{"formula": "ZrO2(001) [P42/nmc]/Te(10-10) [P3121] interface", "xc": "r²SCAN+rVV10 with HSE06 band edges", "valence-band edge of the film above that of the substrate [eV]": -3.48, "conduction-band edge of the film above that of the substrate [eV]": 1.80}
{"formula": "MgTe(10-10) [P63mc]/HfO2(100) [Pca21] interface", "xc": "r²SCAN+rVV10 with HSE06 band edges", "valence-band edge of the film above that of the substrate [eV]": 3.33, "conduction-band edge of the film above that of the substrate [eV]": 0.40}